Simulation summary

Re2TaTi (P4mm) by PBE -> unit cell volume 63.44 Å³, number of formula units Z 1
AgGaO2 (Pna21) by HSE06 -> volume of the unit cell (16 atoms) 220.9 Å³, volume per atom 13.81 Å³
Hg5STe4 (R3m) by LDA -> cell volume (hexagonal axes) 960.5 Å³, number of formula units Z 3, volume per atom 32.02 Å³
CdHg4Se3Te2 (Imm2) by PBEsol -> unit-cell volume 618.7 Å³, number of formula units Z 2
Pr3Si2 (P4/mbm) by r²SCAN -> conventional cell volume (10 atoms) 271.6 Å³, volume per atom 27.16 Å³
Br4Cl2HfTl2 (C2/m) by r²SCAN -> cell volume V (Z = 2) 565.2 Å³
paramontroseite vanadium dioxide by r²SCAN -> unit cell volume (Z = 4) 126.6 Å³, volume per atom 10.55 Å³
ClI2In3 (C2/m) by r2SCAN+rVV10 -> unit cell volume (24 atoms) 807.6 Å³
CsFeH6MgRb (P3m1) by r²SCAN -> unit-cell volume 157.3 Å³, number of atoms in the cell 10
Ba2FeO8W (I-4) by r²SCAN -> unit cell volume 391.2 Å³, number of formula units Z 2
Hf4AlC2Te (P-6m2) by PET-OMat-S (machine-learned potential) -> cell volume 138.0 Å³, number of atoms in the cell 8
Mo2Ni (P-3m1) by PBEsol -> unit cell volume (3 atoms) 41.58 Å³
AgTeTl (P-6m2) by PBEsol -> unit cell volume 86.84 Å³, number of formula units Z 1, volume per atom 28.95 Å³
L12 Rh3Ta (Pm-3m) by vdW-DF-cx -> conventional cell volume 57.16 Å³, number of formula units Z 1
cobalt(II) telluride (I4/m) by r²SCAN -> unit cell volume 306.8 Å³, number of atoms in the cell 16, volume per atom 19.17 Å³
Co3O4Zn (P63mc) by r2SCAN+U -> volume of the unit cell 190.9 Å³, number of formula units Z 2, volume per atom 11.93 Å³
Ge3Si5W4 (Cm) by r²SCAN -> cell volume V (24 atoms) 336.8 Å³
InO7ScSi2 (C2) by SevenNet-0 (machine-learned potential) -> unit-cell volume 267.2 Å³, number of atoms in the cell 22
CNNbTa (R3m) by PBEsol -> conventional cell volume (hexagonal axes) 129.8 Å³, number of formula units Z 3
GaInS3 (Cc) by TPSS -> unit-cell volume 511.7 Å³, number of atoms in the cell 20
C2Ru (Pmmn) by r²SCAN -> unit cell volume (Z = 2) 56.95 Å³, volume per atom 9.492 Å³
HfTi (Cm) by r²SCAN -> unit cell volume 238.7 Å³, number of formula units Z 6
RbScF4 (Cmcm) by r²SCAN -> unit cell volume 423.8 Å³, number of formula units Z 4
O4SiSn (Pnc2) by r²SCAN -> cell volume V (12 atoms) 117.8 Å³